At the PET-OMAD-S (machine-learned potential) level, CaIn2Te4 [I422] shows a unit cell volume (Z = 2) of 454.7 Å³.
According to PET-OMat-S (machine-learned potential), rhombohedral Nb₂Ta₅ [R-3m, no. 166] has a volume of the unit cell (hexagonal axes, 21 atoms) of 383.7 Å³.
According to r2SCAN meta-GGA, CaGa2Ge [P4/mmm] has a volume of the conventional unit cell of 80.17 Å³ and a number of formula units Z of 1.
At the PET-OMat-S (machine-learned potential) level, monoclinic BaNi₂P₃ [P2₁/c, no. 14] shows a unit cell volume (24 atoms) of 483.4 Å³.
At the PET-OMat-S (machine-learned potential) level, KO [P-62m] shows a volume of the conventional unit cell (12 atoms) of 226.5 Å³.
At the MACE-MPA-0 (machine-learned potential) level, tetragonal Hg₃WN₄ [I-42m, no. 121] shows a cell volume V of 265.5 Å³ and a number of formula units Z of 2.
At the r2SCAN meta-GGA level, tetragonal BaSr₂MgO [P4/mmm, no. 123] shows a unit-cell volume (5 atoms) of 158.1 Å³.
According to DFT-LDA, MnV2B4 [Immm] has a unit cell volume (14 atoms) of 111.7 Å³ and a volume per atom of 7.976 Å³.
According to BEEF-vdW, monoclinic La₃Sc₃As₂S [Cm, no. 8] has a cell volume (18 atoms) of 465.8 Å³.
According to HSE06 hybrid DFT, trigonal NiAgIn₂ [P-3m1, no. 164] has a volume of the unit cell (4 atoms) of 80.70 Å³.
At the N12 level, tetragonal CdAl₂GeN₄ [I-42m, no. 121] shows a conventional cell volume of 182.6 Å³ and a number of formula units Z of 2.
According to BLYP, RbOs2O6 [Fd-3m] has a cell volume V of 1096 Å³ and a number of formula units Z of 8.